crystal, symmetry, functional, result
MnCuF4, #14, PBE+U, cell volume (12 atoms) 159.6 Å³
AlNb2MoC3, #8, PET-MAD-S 1.6 (machine-learned potential), cell volume 162.9 Å³; number of formula units Z 2